Simulation summary

We ran HSE06 + spin-orbit coupling on the InP/In0.625Ga0.375As0.8125P0.1875 heterojunction (substrate: InP(001)) and found that its conduction band offset (second layer relative to the first layer) is -0.288 eV, its valence band offset (first layer relative to the second layer) is -0.370 eV, its theoretical band gap of the first layer is 1.38 eV and its theoretical band gap of the second layer is 0.725 eV.

We ran r²SCAN+rVV10 on trigonal AuNb2Te4 in P3m1 and found that its bare intraband plasma frequency ħω_p is 2.35 eV, its lowest of the three principal unscreened plasma energies is 1.97 eV, its position of the lowest plasmon resonance is 0.62 eV, its photon-energy span of the clear window above the plasmon is 0.44 eV, its solar absorptance of an opaque sample is 60 % and its daylight transmittance of a 10 nm film is 27 %.

When antisite zinc on the aluminum sublattice in cubic ZnAl2S4 in Fd-3m is calculated with DFT-HSE06 (remark: further charges may be stable), the transition level ε(0/1-) measured from the VBM is 0.55 eV and the transition level ε(0/1-) measured down from the CBM is 2.88 eV.

We ran MACE-MPA-0 (machine-learned potential) on cubic Cu3VSe4 in P-43m (starting from the P-43m structure) and found that its V/N is 22.5 Å³ per atom.

When cubic Ba2PtTiO6 in Fm-3m is calculated with DFT-r2SCAN, the stiffness coefficient c11 is 308 GPa, the stiffness coefficient c12 is 117 GPa and the stiffness coefficient c44 is 101 GPa.

When Amm2 La4O4Se3(100) on Fm-3m GeTe(100) is calculated with r²SCAN+rVV10 with HSE06 band edges, the valence band offset (film relative to the substrate) is -1.80 eV and the conduction band offset (film relative to the substrate) is 0.15 eV.

When CuMnPu2O8 in Cmmm is calculated with r²SCAN+U, the average Bader volume per Cu atom is 9.6 Å^3, the average Bader volume per Mn atom is 7.2 Å^3, the average Bader volume per Pu atom is 14.6 Å^3 and the average Bader volume per O atom is 12.3 Å^3.

We ran DFT-r2SCAN on Cu2VO3(AsO4) in Cm (remark: has imaginary modes) and found that its maximum imaginary frequency in the phonon spectrum (given as negative) is -54 1/cm, its phonon cut-off frequency ν_max is 1005 1/cm and its zone-center wavenumber ν_LO of the highest longitudinal mode is 1005 1/cm.

We ran DFT-r2SCAN on Pd2Ag in I4/mmm and found that its bare intraband plasma frequency ħω_p is 5.86 eV, its lowest of the three principal unscreened plasma energies is 5.29 eV, its position of the lowest plasmon resonance is 7.09 eV, its −ε′/ε″ (633 nm) is 0.59, its solar absorptance of an opaque sample is 32 % and its daylight transmittance of a 10 nm film is 28 %.

We ran DFT-r2SCAN on rhombohedral RaMoF6 in R-3m and found that its V/N is 15.7 Å³ per atom.

We ran r²SCAN + spin-orbit coupling on rhombohedral KTiS2 in R-3m and found that its μ_orb of Ti (spins ∥ c) is -0.013 Bohr magnetons.

We ran DFT-r2SCAN on monoclinic RaSr2OsO6(O2) in P2/m and found that its smallest oxygen–oxygen separation d_min is 1.47 Å, its NN Os–O separation is 1.85 Å, its NN Sr–O separation is 2.49 Å and its NN Ra–O separation is 2.84 Å.

We ran r²SCAN+rVV10 on monoclinic KBiCuBr6 in C2 and found that its m_h* along b is 6.6 mₑ, its m_h* at 3° from [10−1] is 7.0 mₑ and its hole effective mass along [101] is 9.8 mₑ.

We ran WC on tetragonal CsInSe2 in I-4m2 (in the CsInTe2 lattice) and found that its theoretical bandgap energy is 0.38 eV. When unstrained CsInSe2 (phase not stated) is measured, the band gap is 2.81 eV.

We ran DFT-r2SCAN on wolframite InTaO4 in P2/c (+4.5% shear strain between [100] and [010]) and found that its lowest zone-centre optic mode frequency (negative when imaginary) is 107.3 1/cm, its ε_∞ (isotropic average) is 4.481 and its directionally averaged long-wavelength refractive index is 2.117.

We ran r²SCAN+rVV10 on I4/m Zr5Te4(100) on P63/mmc BN(0001) and found that its shortest interatomic distance across the interface is 3.53 Å and its interface dipole potential step ΔV is 0.08 eV.